DFT results

| crystal | space group | functional | maximum local moment m$_{max}$ [μ_B] | μ$_{0M}$ [T] | energy advantage of parallel spin alignment over the best alternative arrangement [meV per magnetic atom] |
|---|---|---|---|---|---|
| Na$_4$O$_6$ | #9 | HSE06 | 0.32 | 0.18 | 11 |